Simulation summary

Calculations on Nb3CoAl3Ge2 (space group P-62m) with r2SCAN yield a unit cell volume (9 atoms) of 136.2 Å³. With PET-OMat-S+D3(BJ) (machine-learned potential), we obtain for Ga4TeSe2S (space group No. 156) a unit-cell volume of 199.8 Å³ and a number of atoms in the cell of 8.